When orthorhombic In2RhS4 (Imma) (at T = 600 K) is calculated with DFT-r2SCAN, the frequency below which heat is carried (50%) is 37 cm-1 and the frequency below which heat is carried (90%) is 127 cm-1.

When monoclinic Ca5P8 (C2/m) ((001) biaxial strain, ε∥ = +2%, ε⊥ = 0) is calculated with DFT-HSE06, the calculated band gap is 1.99 eV.

When hexagonal NbSe2 (0001) on top of tetragonal CuBSe2 (110) is calculated with r2SCAN+rVV10 with HSE06 band edges (remark: this method failed a lab check: a barrier's change between two metals on one substrate), the electron barrier is 1.96 eV and the hole barrier is 0.38 eV.

When monoclinic Sr5CdO6 (C2/m) is calculated with r2SCAN+D3(BJ)-ATM (remark: without LO-TO splitting), the top optical phonon is 447 cm⁻¹.

When orthorhombic Sr3PdAs4 (Immm) is calculated with SCAN (remark: doubtful: it includes the strain energy of another functional's geometry), the energy of formation is -1.04 eV per atom.

We ran DFT-r2SCAN on orthorhombic Sc7AsS5 (Cmcm) and found that its net moment is 0.05 μB per atom.

When orthorhombic CuIn2O4 (Imma) is calculated with r2SCAN+U, the bulk modulus is 146 GPa.

When Cu2PdGe (I-4m2) is calculated with DFT-r2SCAN, the absorption of a small sphere in water (400 to 700 nm) is 21 μm²/μm³ and the absorption of a small sphere in water (700 to 1350 nm) is 5.0 μm²/μm³.

When trigonal Hf2TiSiC4 (P3m1) is calculated with DFT-r2SCAN, the energy of formation is -0.30 eV per atom.

We ran DFT-r2SCAN on tetragonal Ag5Ge (P4/mmm) (non-spin-polarized) and found that its density is 9.67 g/cm³, its cohesive energy is 2.94 eV/atom and its states at Fermi level is 0.272 per eV per atom.

When stannite Cu2HgSiTe4 (I-42m) is calculated with DFT-r2SCAN, the energy of formation is -0.15 eV per atom.

We ran DFT-r2SCAN on a dilute Rh solute in MoN (P63/mmc) (remark: it replaces Mo) and found that its heat of solution at saturation is 2.25 eV and its change of volume is 0.9 Å³ per solute atom.

When Sc2W3O12 (P2/c) is calculated with DFT-r2SCAN, the shear modulus is 53.9 GPa, the Young's modulus is 142 GPa, the Poisson ratio is 0.32, the density is 6.75 g/cm³, the hydrostatic bulk modulus is 131 GPa and the universal anisotropy index is 0.93. As measured, Sc2W3O12 (Pbcn) has a density of 4440 kg/m³.

We ran HSEsol on cubic Fr2AgInCl6 (Fm-3m) and found that its calculated band gap is 2.35 eV.

When the tetragonal Cu2HgGeS4 (001)/trigonal BaMg2As2 (0001) interface is calculated with r2SCAN+rVV10 with HSE06 band edges, the valence offset (film less substrate) is -0.50 eV and the conduction offset (film less substrate) is -0.99 eV.

When monoclinic ordered Mg0.5Zn0.5O (Cm) is calculated with DFT-HSE06 (remark: doubtful: it includes the strain energy of another functional's geometry), the energy relative to the Pm order is 0.836 meV/atom.